r²SCAN+rVV10 gives YMg (110) (Pm-3m) on ZrS3 (001) (P21/m) (remark: this method failed a lab check: work of separation) a work of separation of 2.77 J/m². r²SCAN+rVV10 gives C2/m CuAl(001) on F-43m ZnSe(100) (remark: this method failed a lab check: work of separation) a work of separation of 1.15 J/m². r²SCAN+rVV10 gives Ga2O3 (100) (C2/m) on ZnSiAs2 (101) (I-42d) a work of separation of 0.40 J/m², a shortest distance across of 1.97 Å and an interface dipole of 0.18 eV. r²SCAN+rVV10 predicts that MoSi2 (001) (I4/mmm) on Cs2ZrCl6 (100) (Fm-3m) (remark: this method failed a lab check: work of separation) has a work of separation of 0.18 J/m². r²SCAN+rVV10 gives BaMoO3 (100) (Pm-3m) on W (100) (Im-3m), lattice match 2 a work of separation of 3.68 J/m², a shortest distance across of 2.07 Å and a contact potential of -1.29 eV. r²SCAN+rVV10 gives I-42d CdSnP2(110) on P-4m2 AlGaAs2(100) [zincblende (110)] a work of separation of 1.85 J/m², a shortest distance across of 2.33 Å and an interface dipole of 0.01 eV. r²SCAN+rVV10 predicts that YGe3 (010) (Cmcm) on CaS (100) (Fm-3m) (remark: this method failed a lab check: work of separation) has a work of separation of 1.55 J/m². r²SCAN+rVV10 gives Zn (0001) bonded to ZrO2 (210) (polar orthorhombic hafnia structure) (remark: this method failed a lab check: a work of adhesion's change between two substrates) a work of separation of 0.79 J/m², a work of adhesion (at most twice the metal's surface energy) of 0.79 J/m² and a contact angle of 68 degrees. r²SCAN+rVV10 gives Tl2PtCl6 (111) (Fm-3m) on Rb2TeCl6 (111) (Fm-3m) a work of separation of 0.34 J/m², a shortest distance across of 3.47 Å and an interface dipole of 0.34 eV. r²SCAN+rVV10 gives Ru (0001) (P63/mmc) on NdSb (100) (Fm-3m) a work of separation of 2.54 J/m², a shortest distance across of 2.70 Å and a contact potential of 1.22 eV. r²SCAN+rVV10 predicts that BaNbO3 (110) (Pm-3m) on Y4C5 (010) (Pbam) has a work of separation of 1.68 J/m², a shortest distance across of 1.96 Å and a contact potential of 0.31 eV. r²SCAN+rVV10 gives BaSnF6 (01-12) (R-3) on CdS (110) (F-43m) a work of separation of 0.56 J/m², a shortest distance across of 2.16 Å and an interface dipole of 0.33 eV. r²SCAN+rVV10 predicts that Ta2GaC (0001) (P63/mmc) on Li2CeP2 (0001) (P-3m1) (remark: this method failed a lab check: work of separation) has a work of separation of 2.15 J/m². r²SCAN+rVV10 predicts that HfTe3 (001) (P21/m) on GdScO3 (001) (Pnma) (remark: this method failed a lab check: work of separation) has a work of separation of 0.490 J/m². r²SCAN+rVV10 predicts that Tl (10-10) (P63/mmc) on KF (100) (Fm-3m) (remark: this method failed a lab check: work of separation) has a work of separation of 0.24 J/m². r²SCAN+rVV10 gives ZrGe2 (010) (Cmcm) on LaP (100) (Fm-3m) (remark: this method failed a lab check: work of separation) a work of separation of 1.50 J/m².